Computed values

When Cr2MoO6 (P42/mnm) is calculated with GGA-PBE, the unit cell volume (18 atoms) is 186.8 Å³. When α-O2Pb (Pbcn) is calculated with r²SCAN+rVV10, the unit cell volume (Z = 4) is 162.2 Å³. When Cr4NbZr (F-43m) is calculated with r²SCAN, the unit cell volume (24 atoms) is 344.2 Å³. We ran HSE on argyrodite (Ag8GeS6) and found that its unit cell volume is 1238 Å³, its number of formula units Z is 4 and its volume per atom is 20.63 Å³. When BeCd3Se2Te2 (Pmm2) is calculated with GGA-PBEsol, the unit cell volume (8 atoms) is 223.2 Å³ and the volume per atom is 27.90 Å³. We ran HISS+SOC on C2In2TaTi3 (P3m1) and found that its unit cell volume (8 atoms) is 117.9 Å³. We ran GGA-PBE on elpasolite K2LiAlF6 (Fm-3m) and found that its unit cell volume is 507.4 Å³ and its number of formula units Z is 4. We ran SG4 on AuBaSn (Pmmm) and found that its unit cell volume is 181.7 Å³ and its number of formula units Z is 2. We ran r²SCAN on Mg5Be2Se3Te4 (R3m) and found that its unit cell volume (hexagonal axes) is 1145 Å³, its number of formula units Z is 3 and its volume per atom is 27.26 Å³. When CuGaTe4Zn2 (I-42m) is calculated with AM05, the unit cell volume is 441.8 Å³ and the number of formula units Z is 2. When F6LiNaTc (P-31c) is calculated with r²SCAN, the unit cell volume (Z = 2) is 227.3 Å³ and the volume per atom is 12.63 Å³. When AuCuSn2 (P-3m1) is calculated with GGA-PBEsol, the unit cell volume (4 atoms) is 81.14 Å³. We ran DFT-LDA on hcp Ir (P63/mmc) and found that its unit cell volume (2 atoms) is 27.75 Å³. When Ca3P4Sr2 (P21/c) is calculated with r²SCAN, the unit cell volume (Z = 2) is 448.6 Å³. When As4Cd4CsK2Rb (C2/m) is calculated with r²SCAN, the unit cell volume (24 atoms) is 762.6 Å³ and the volume per atom is 31.77 Å³. When Rb2LuInI6 (Fm-3m) is calculated with r²SCAN+D4, the unit cell volume (Z = 4) is 1925 Å³ and the volume per atom is 48.13 Å³. When CoCu2 (Fm-3m) is calculated with MACE-MPA-0 (machine-learned potential), the unit cell volume is 175.4 Å³ and the number of formula units Z is 4. When ClNiO3Sr2 (P4/nmm) is calculated with r²SCAN, the unit cell volume (14 atoms) is 214.0 Å³ and the volume per atom is 15.28 Å³. When O5SbTa (Pm) is calculated with PET-OMat-S (machine-learned potential), the unit cell volume (Z = 1) is 98.93 Å³ and the volume per atom is 14.13 Å³. We ran optB88-vdW on PtSi (P4/nmm) and found that its unit cell volume (Z = 2) is 60.93 Å³. We ran MACE-MPA-0+D3(BJ) (machine-learned potential) on InGaAl2O6 (Cm) and found that its unit cell volume is 218.9 Å³, its number of formula units Z is 2 and its volume per atom is 10.95 Å³. We ran HSE on Sr3Fe2O5 (Immm) and found that its unit cell volume (20 atoms) is 290.0 Å³. When Ga2SSe (Cm) is calculated with r²SCAN+D3(BJ)-ATM, the unit cell volume is 371.8 Å³, the number of atoms in the cell is 16 and the volume per atom is 23.24 Å³. We ran GGA-PBEsol on hexagonal InN and found that its unit cell volume is 61.99 Å³ and its number of formula units Z is 2. When FRuS (P3m1) is calculated with r²SCAN+rVV10, the unit cell volume is 45.55 Å³ and the number of atoms in the cell is 3. When B2Fe2Ga (Cmmm) is calculated with r²SCAN, the unit cell volume is 91.39 Å³ and the number of formula units Z is 2. When Ba2C4CaO12Sr (Pm) is calculated with GGA-PBEsol, the unit cell volume is 274.9 Å³ and the number of formula units Z is 1. We ran r²SCAN+rVV10 on Br6InNa2Sc (P-3) and found that its unit cell volume is 607.4 Å³, its number of formula units Z is 2 and its volume per atom is 30.37 Å³. When InNTi2 (P63/mmc) is calculated with r²SCAN, the unit cell volume (8 atoms) is 114.4 Å³ and the volume per atom is 14.30 Å³. When NiPtCu6 (P4/nmm) is calculated with SevenNet-0 (machine-learned potential), the unit cell volume (16 atoms) is 195.1 Å³. We ran HSE on GaAl4As2Sb3 (I-4m2) and found that its unit cell volume is 533.0 Å³ and its number of atoms in the cell is 20. When MgCd2Cu2O5 (Cm) is calculated with PET-OMat-S (machine-learned potential) (remark: not the ground state), the unit cell volume is 260.6 Å³ and the number of formula units Z is 2.